LaPd2Al3 (P6/mmm) was studied in r²SCAN, where its TCR at 300 K equals 0.36 % per K, its electrical resistivity at 77 K equals 2.5 μΩ cm, its lowest 8 nm nanowire resistivity among the three axes at 300 K equals 27 μΩ cm, its current-weighted electron mean free path at 300 K equals 9.0 nm, its transport relaxation time τ_tr (Drude model, 300 K) equals 10 fs and its electronic thermal conductivity from the Wiedemann–Franz law at 300 K equals 47 W/(m·K). Rh2GeAs (No. 26) was studied in r²SCAN, where its TCR at 300 K equals 0.36 % per K, its electrical resistivity at 77 K equals 3.9 μΩ cm, its lowest 8 nm nanowire resistivity among the three axes at 300 K equals 23 μΩ cm, its current-weighted electron mean free path at 300 K equals 11 nm, its transport relaxation time τ_tr (Drude model, 300 K) equals 16 fs and its electronic thermal conductivity from the Wiedemann–Franz law at 300 K equals 32 W/(m·K). Cu3SbSe4 (I-42m) was studied in r²SCAN, where its TCR at 300 K equals 0.35 % per K, its electrical resistivity at 77 K equals 14 μΩ cm, its lowest 8 nm nanowire resistivity among the three axes at 300 K equals 120 μΩ cm, its current-weighted electron mean free path at 300 K equals 8.2 nm, its transport relaxation time τ_tr (Drude model, 300 K) equals 20 fs and its electronic thermal conductivity from the Wiedemann–Franz law at 300 K equals 9.8 W/(m·K). Within r²SCAN, orthorhombic rhodium germanide is found to have a TCR at 300 K of 0.35 % per K, an electrical resistivity at 77 K of 7.8 μΩ cm, a lowest 8 nm nanowire resistivity among the three axes at 300 K of 26 μΩ cm, a current-weighted electron mean free path at 300 K of 3.7 nm, a transport relaxation time τ_tr (Drude model, 300 K) of 6.8 fs and an electronic thermal conductivity from the Wiedemann–Franz law at 300 K of 18 W/(m·K). Within r²SCAN, tetragonal Mo5Si3 (I4/mcm) is found to have a TCR at 300 K of 0.38 % per K, an electrical resistivity at 77 K of 5.3 μΩ cm, a lowest 8 nm nanowire resistivity among the three axes at 300 K of 62 μΩ cm, a current-weighted electron mean free path at 300 K of 4.0 nm, a transport relaxation time τ_tr (Drude model, 300 K) of 9.4 fs and an electronic thermal conductivity from the Wiedemann–Franz law at 300 K of 17 W/(m·K). Within r²SCAN, Pd5CaAs2 (No. 71) is found to have a TCR at 300 K of 0.35 % per K, an electrical resistivity at 77 K of 15 μΩ cm, a lowest 8 nm nanowire resistivity among the three axes at 300 K of 77 μΩ cm, a current-weighted electron mean free path at 300 K of 3.1 nm, a transport relaxation time τ_tr (Drude model, 300 K) of 5.9 fs and an electronic thermal conductivity from the Wiedemann–Franz law at 300 K of 9.9 W/(m·K). Within PBEsol+SOC, dihafnium selenide (No. 194) is found to have a TCR at 300 K of 0.35 % per K, an electrical resistivity at 77 K of 11 μΩ cm, a lowest 8 nm nanowire resistivity among the three axes at 300 K of 64 μΩ cm, a current-weighted electron mean free path at 300 K of 5.6 nm, a transport relaxation time τ_tr (Drude model, 300 K) of 16 fs and an electronic thermal conductivity from the Wiedemann–Franz law at 300 K of 13 W/(m·K). Within r²SCAN, cubic Laves phase Al2Ho is found to have a TCR at 300 K of 0.38 % per K, an electrical resistivity at 77 K of 4.4 μΩ cm, a lowest 8 nm nanowire resistivity among the three axes at 300 K of 55 μΩ cm, a current-weighted electron mean free path at 300 K of 6.3 nm, a transport relaxation time τ_tr (Drude model, 300 K) of 10 fs and an electronic thermal conductivity from the Wiedemann–Franz law at 300 K of 22 W/(m·K). Within r²SCAN, PdBaSi (No. 198) is found to have a TCR at 300 K of 0.37 % per K, an electrical resistivity at 77 K of 6.1 μΩ cm, a lowest 8 nm nanowire resistivity among the three axes at 300 K of 89 μΩ cm, a current-weighted electron mean free path at 300 K of 12 nm, a transport relaxation time τ_tr (Drude model, 300 K) of 25 fs and an electronic thermal conductivity from the Wiedemann–Franz law at 300 K of 19 W/(m·K). alpha-Pd3Mg (No. 139) was studied in r²SCAN, where its TCR at 300 K equals 0.35 % per K, its electrical resistivity at 77 K equals 3.2 μΩ cm, its lowest 8 nm nanowire resistivity among the three axes at 300 K equals 34 μΩ cm, its current-weighted electron mean free path at 300 K equals 13 nm, its transport relaxation time τ_tr (Drude model, 300 K) equals 15 fs and its electronic thermal conductivity from the Wiedemann–Franz law at 300 K equals 42 W/(m·K). Within r²SCAN, Al2GaRhSc3Ge2 (No. 38) is found to have a TCR at 300 K of 0.38 % per K, an electrical resistivity at 77 K of 5.3 μΩ cm, a lowest 8 nm nanowire resistivity among the three axes at 300 K of 60 μΩ cm, a current-weighted electron mean free path at 300 K of 7.9 nm, a transport relaxation time τ_tr (Drude model, 300 K) of 15 fs and an electronic thermal conductivity from the Wiedemann–Franz law at 300 K of 17 W/(m·K). Zr2SnC MAX phase (P63/mmc) was studied in r²SCAN, where its TCR at 300 K equals 0.38 % per K, its electrical resistivity at 77 K equals 2.5 μΩ cm, its lowest 8 nm nanowire resistivity among the three axes at 300 K equals 26 μΩ cm, its current-weighted electron mean free path at 300 K equals 9.2 nm, its transport relaxation time τ_tr (Drude model, 300 K) equals 12 fs and its electronic thermal conductivity from the Wiedemann–Franz law at 300 K equals 43 W/(m·K). Within PBEsol+SOC, Au4ZrMg2Y (No. 123) is found to have a TCR at 300 K of 0.34 % per K, an electrical resistivity at 77 K of 8.6 μΩ cm, a lowest 8 nm nanowire resistivity among the three axes at 300 K of 43 μΩ cm, a current-weighted electron mean free path at 300 K of 3.5 nm, a transport relaxation time τ_tr (Drude model, 300 K) of 5.4 fs and an electronic thermal conductivity from the Wiedemann–Franz law at 300 K of 19 W/(m·K). Ga8Ir3Er3 (No. 71) was studied in r²SCAN, where its TCR at 300 K equals 0.35 % per K, its electrical resistivity at 77 K equals 12 μΩ cm, its lowest 8 nm nanowire resistivity among the three axes at 300 K equals 72 μΩ cm, its current-weighted electron mean free path at 300 K equals 4.1 nm, its transport relaxation time τ_tr (Drude model, 300 K) equals 8.7 fs and its electronic thermal conductivity from the Wiedemann–Franz law at 300 K equals 11 W/(m·K). AuCu3-type Pb3La was studied in r²SCAN, where its TCR at 300 K equals 0.34 % per K, its electrical resistivity at 77 K equals 5.6 μΩ cm, its lowest 8 nm nanowire resistivity among the three axes at 300 K equals 38 μΩ cm, its current-weighted electron mean free path at 300 K equals 4.9 nm, its transport relaxation time τ_tr (Drude model, 300 K) equals 4.6 fs and its electronic thermal conductivity from the Wiedemann–Franz law at 300 K equals 31 W/(m·K). Ga7Ni2Y3 (No. 65) was studied in r²SCAN, where its TCR at 300 K equals 0.35 % per K, its electrical resistivity at 77 K equals 5.8 μΩ cm, its lowest 8 nm nanowire resistivity among the three axes at 300 K equals 33 μΩ cm, its current-weighted electron mean free path at 300 K equals 5.4 nm, its transport relaxation time τ_tr (Drude model, 300 K) equals 8.5 fs and its electronic thermal conductivity from the Wiedemann–Franz law at 300 K equals 23 W/(m·K).